{"formula": "ZnGa2GeN4", "sg": "I-42m", "case": "C_N, chemical potential limit: equilibrium with host decomposition phases", "xc": "r2SCAN with HSE06 band edges", "defect formation energy ΔHD,q (q = +1, EF = EV) [eV]": 2.53, "defect formation energy ΔHD,q (q = 0, EF = EV) [eV]": 2.73, "defect formation energy ΔHD,q (q = -1, EF = EV) [eV]": 4.06}
{"formula": "NiMn4O8", "sg": "C2/m", "xc": "HSE06 hybrid DFT", "largest unsigned sphere-projected magnetic moment among manganese sites [μB]": 3.97, "largest unsigned sphere-projected magnetic moment among nickel sites [μB]": 1.46}
{"formula": "ZrSe2/PtS2 vdW heterojunction", "xc": "r2SCAN+rVV10", "adhesion energy [meV/Å²]": 14.27, "interlayer separation [Å]": 3.365, "interface dipole energy [eV]": 0.014}
{"formula": "Ba3OTe2", "sg": "P4/nmm", "case": "wavelength: 248, thickness: 2000, diameter: 80, bias: 5, gap: HSE06, bands: semilocal", "xc": "a photodiode's simulation (drift-diffusion, with HSE06's gap and AMSET on r2SCAN's bands)", "bandwidth (BW) as a photodiode [GHz]": 0.98, "QE at 248 nm [%]": 100, "bandwidth × quantum efficiency [GHz]": 0.98, "saturation current density J_sat [A/cm²]": 64.2}